DFT results

Calculations on Lu2CN2O2 [P-3m1, No. 164] with GGA-PBEsol yield a wavenumber of the lowest-lying optical phonon at the Brillouin zone centre (negative if imaginary) of 92.17 cm-1, a ⟨ε_∞⟩ of 4.249, a zero-frequency electronic refractive index (directional average) of 2.061 and a n_e − n_o of 0.332.
With r2SCAN+rVV10, we obtain for C6H6CdN8O4 [C2/c, No. 15] a pressure coefficient of the band gap dE_g/dP of -43.7 meV/GPa, a calculated bandgap volume deformation potential α_V of 0.87 eV and a bulk modulus (K) of 19.9 GPa.
Calculations on BaFe3C4O12 [R3, No. 146] with r2SCAN+U yield a minimum carbon–oxygen bond distance d_min of 1.27 Å, a minimum iron–oxygen bond distance d_min of 2.07 Å and a minimum barium–oxygen bond distance d_min of 2.61 Å.
With r2SCAN shifted to the HSE06 gap, we obtain for Ag5CuF8 [I-4] a calculated energy difference ΔE (absorption onset minus band gap) of 0.34 eV, a photon energy at which the direct absorption coefficient reaches 10 μm⁻¹ of 1.87 eV and a theoretical maximum power conversion efficiency of a 0.5 μm thick solar cell from direct absorption of 20.2 %.
Calculations on AlSr3SbO7 [I4mm, No. 107] with HSE yield a calculated band-gap energy of 3.12 eV.
Calculations on Pt2NbCd [P4/mmm, No. 123] (on the lattice of MgNbPt2) with SCAN+rVV10 yield an electronic DOS in a window of about ±0.2 eV centered on the Fermi energy of 0.377 states/eV per atom.
With HSE, we obtain for AgRhF4 [P21/c] a calculated band-gap energy of 2.28 eV.
With r2SCAN+U, we obtain for NpKF6 [P-31c, No. 163] a mean Bader charge on potassium atoms of 0.93 e, a mean Bader charge on neptunium atoms of 3.05 e and a mean Bader charge on fluorine atoms of -0.66 e.
Calculations on RhVSb [F-43m, No. 216] with TM yield an electronic DOS in a window of about ±0.2 eV centered on the Fermi energy of 0.791 states/eV per atom, an avg. Fermi velocity v_F of 1.797 10⁵ m/s, a spin polarisation of the electronic states near the Fermi level of 99.96 % and a highest spin moment of any atom of 1.099 Bohr magnetons.
Calculations on SnGa2In [P4/mmm, No. 123] with r²SCAN yield an imaginary dielectric function ε_2 (interband only) at 0.5 eV of 151, an imaginary dielectric function ε_2 (interband only) at 0.75 eV of 79, an imaginary dielectric function ε_2 (interband only) at 1 eV of 49, an imaginary dielectric function ε_2 (interband only) at 1.25 eV of 34, an imaginary dielectric function ε_2 (interband only) at 1.5 eV of 37 and an imaginary dielectric function ε_2 (interband only) at 2 eV of 19.
With r²SCAN, we obtain for Gd2Ge2O7 (gadolinium pyrogermanate) [Fd-3m, No. 227] (at 600 K) a median phonon MFP for thermal transport of 18 nm, a median group velocity v_g of the heat carriers of 3.3 km s⁻¹ and a median phonon scattering time for heat-carrying modes of 4.4 ps.
With r²SCAN, we obtain for AlZn2Ta [P4/mmm, No. 123] a mean Bader charge on tantalum atoms of 0.21 e, a mean Bader charge on zinc atoms of -0.47 e and a mean Bader charge on aluminum atoms of 0.73 e.
Calculations on Co2(TeO3)Cl2 [P21/m] with r2SCAN+U+rVV10 yield a vibrational free energy F_vib at T = 50 K of 51 meV per atom, a vibrational free energy F_vib at T = 100 K of 48 meV per atom, a vibrational free energy F_vib at T = 200 K of 35 meV per atom, a vibrational free energy F_vib at T = 298 K of 12 meV per atom, a vibrational free energy F_vib at T = 600 K of -96 meV per atom and a vibrational free energy F_vib at T = 1000 K of -297 meV per atom.
With HSE, we obtain for Eu4B4O11F2 [C2/c, No. 15] a calculated band-gap energy of 2.82 eV.
With r²SCAN, we obtain for AcRb2F6 [Immm, No. 71] a site-projected magnetic moment of Ac of 0.06 Bohr magnetons.
Calculations on GaPbF5 [I4/m, No. 87] with r2SCAN shifted to the HSE06 gap yield a photon energy at which the direct absorption coefficient reaches 1 μm⁻¹ of 6.71 eV, a calculated energy difference ΔE (absorption onset minus band gap) of 0.34 eV, a photon energy at which the direct absorption coefficient reaches 10 μm⁻¹ of 7.01 eV, a linear absorption coefficient (direct transitions, 589 nm) of 0.00 per μm and a theoretical maximum power conversion efficiency of a 0.5 μm thick solar cell from direct absorption of 0.0 %.